DFT results

| compound | space group | case | method | result |
|---|---|---|---|---|
| monoclinic Zn$_2$Ta$_2$O$_7$ | C2/c | - | DFT-r2SCAN | electron density of states mass 2.2 m_e; effective density of conduction states at 300 K 8.2e+19 per cm³; distance to the next conduction band 0.23 eV; hole mass 3.3 m_e; hole density of states mass 4.6 m_e; effective density of valence states at 300 K 2.5e+20 per cm³ |
| tetragonal BaMg$_2$Hf$_2$O$_7$ | I4/mmm | - | DFT-r2SCAN | electron density of states mass 0.97 m_e; effective density of conduction states at 300 K 2.4e+19 per cm³; distance to the next conduction band 0.01 eV; hole mass 1.9 m_e; hole density of states mass 4.2 m_e; effective density of valence states at 300 K 2.2e+20 per cm³ |
| ilmenite KSbO$_3$ | - | evaluated at temperature T = 600 K | DFT-r2SCAN | median speed (heat carriers along the worst direction) 1.9 km/s; median lifetime (heat carriers along the worst direction) 6.4 ps |
| hexagonal CaRu$_2$Ga$_3$ | P6/mmm | - | DFT-r2SCAN | nearest neighbours (Ru–Ga) 2.56 Å; nearest neighbours (Ca–Ru) 3.16 Å |
| Cd2Ga3P3Se2 | P63/mmc | - | r2SCAN+rVV10 | formation energy -0.27 eV/atom |
| orthorhombic Ti$_4$W$_3$Al | Pmmm | - | DFT-r2SCAN | phonon-limited resistivity at 300 K 43.2 μΩ cm |
| triclinic Ba$_2$YGaS$_5$ | P-1 | V$_\text{Y}^{0}$, Y-rich growth conditions | r2SCAN+rVV10 | unrelaxed formation energy 10.59 eV; change of net moment 1 μB |
| tetragonal CrCoRh$_4$Ga$_2$ | P4/mmm | - | DFT-r2SCAN | log moment slope with log volume 0.52; hydrostatic bulk modulus 214 GPa |
| orthorhombic Ni$_2$IrZn | Cmmm | - | DFT-r2SCAN | plasma frequency 4.69 eV; rms Fermi velocity 3.56 ×10⁵ m/s; resistivity times mean free path 8.92 ×10⁻¹⁶ Ω m²; lowest plasma frequency 3.94 eV; highest plasma frequency 5.35 eV; resistivity times mean free path along best axis 7.92 ×10⁻¹⁶ Ω m² |
| trigonal SrMg$_2$F$_6$ | P-31m | - | B3LYP+SOC | calculated smallest direct gap 9.679 eV |
| MnFe3 | Imm2 | - | DFT-r2SCAN | states at the Fermi level 0.62 per eV per atom |
| tetragonal Sr$_2$NiAu$_3$Sn$_4$ | P-4m2 | - | DFT-r2SCAN | formation energy -0.52 eV/atom |